Calculated properties

According to r2SCAN, TiCu$_2$Zn (Fm-3m, no. 225) has a real part of the relative permittivity at 633 nm of 1.4 and an imaginary part of the dielectric function at 633 nm of 12.